* Sr2LaCu6 [P6/mmm, no. 191]: DFT (r2SCAN) formation energy -0.07 eV/atom
* TlAl(CO3)2 [R-3, no. 148]: DFT (r2SCAN) formation energy -1.85 eV/atom
* Rb2Ce2NpS6 [C2/m]: r²SCAN+rVV10 formation energy -2.04 eV/atom
* SrO2 [I4/mmm, no. 139], on the r2SCAN structure: RPA formation energy -2.17 eV/atom [experiment: formation enthalpy = -633.5 kJ/mol, or -2.189 eV/atom (tetragonal, 298 K)]
* RaCaI4 [P2/c, no. 13]: r²SCAN+rVV10 formation energy -1.91 eV/atom
* TaW6Mo [P4/mmm]: DFT (r2SCAN) formation energy -0.06 eV/atom
* BaCa2Zn3O3S3 [R3, no. 146]: hybrid DFT (HSE06) formation energy -1.94 eV/atom
* Co2B [I4/mcm, no. 140]: HSE06+D3 formation energy -0.07 eV/atom
* Zr3Ta4 [I4/mmm, no. 139]: DFT (r2SCAN) formation energy 0.10 eV/atom
* AlGeSe [R-3m]: HSE06+D3 formation energy -0.55 eV/atom
* C6H7ClN2O2 [P-1, no. 2]: r²SCAN+rVV10 formation energy -0.21 eV/atom
* BaLaScHfO6 [R3]: DFT (r2SCAN) formation energy -3.60 eV/atom
* Y2TaO4(PO4) [I-4m2]: DFT (r2SCAN) formation energy -3.34 eV/atom
* Ca2MgV2O8·2H2O [P-1, no. 2]: DFT (r2SCAN) formation energy -2.42 eV/atom
* Pb3Te2At2 [C2/m, no. 12]: r²SCAN+rVV10 formation energy -0.50 eV/atom
* Nb6C [P-1]: DFT (r2SCAN) formation energy -0.22 eV/atom
* Cd4Zn9Mn2Ge3S18 [P3m1]: DFT (r2SCAN) formation energy -0.79 eV/atom
* AuAs3O8 [C2/m, no. 12]: DFT (r2SCAN) (remark: doubtful) formation energy -1.02 eV/atom
* HgAu2GeTe2Se2 [C2, no. 5]: r²SCAN+rVV10 formation energy -0.07 eV/atom
* CaCd4 [Immm, no. 71]: DFT (r2SCAN) formation energy -0.25 eV/atom
* FrRuS2 [Immm]: r²SCAN+rVV10 formation energy -0.79 eV/atom
* YBeSi [P6_3/mmc, no. 194]: DFT (r2SCAN) formation energy -0.71 eV/atom
* InSnO2 [R-3m, no. 166]: rSCAN (remark: doubtful: it includes the strain energy of another functional's geometry) formation energy -1.40 eV/atom
* GaCl [Cmcm, no. 63]: optB86b-vdW formation energy -0.88 eV/atom